Simulation summary

Co3Ni2Si10 [I4/mmm]
functional: GGA-PBEsol
volume of the conventional unit cell: 378.3 Å³
number of atoms in the cell: 30
volume per atom: 12.61 Å³

NiPtMo2 [Pmm2]
functional: PET-OMat-S (machine-learned potential)
volume of the conventional unit cell: 57.45 Å³
number of atoms in the cell: 4

AuPSe2 [P1]
functional: vdW-DF3-opt1
volume of the conventional unit cell: 92.66 Å³
number of formula units Z: 1
volume per atom: 23.16 Å³

Ag2Zr8InMg [I4/mmm]
functional: MACE-MPA-0 (machine-learned potential)
volume of the conventional unit cell (24 atoms): 529.2 Å³

PbSi5C6 [P3m1]
functional: GGA-PBEsol
volume of the conventional unit cell: 137.8 Å³
number of atoms in the cell: 12
volume per atom: 11.49 Å³

Ru3Nb2Al [P4/mmm]
functional: GGA-PBEsol
volume of the conventional unit cell (6 atoms): 88.39 Å³
volume per atom: 14.73 Å³

GaN
functional: GGA-PBE
volume of the conventional unit cell (4 atoms): 48.65 Å³

NbRuNiCu [Pmmm]
functional: GGA-PBEsol
volume of the conventional unit cell (Z = 1): 52.04 Å³

RhPb2 [I4/mcm]
functional: GGA-PBEsol
volume of the conventional unit cell (Z = 4): 259.3 Å³

Ag2PbO2 [C2/c]
functional: revPBE
volume of the conventional unit cell (Z = 4): 389.5 Å³
volume per atom: 19.48 Å³

Ag5AsS4 [Cmc21]
functional: GGA-PBEsol
volume of the conventional unit cell: 784.6 Å³
number of formula units Z: 4

Na2SrSiSSe3 [Cm]
functional: MACE-MPA-0 (machine-learned potential)
volume of the conventional unit cell (Z = 2): 397.7 Å³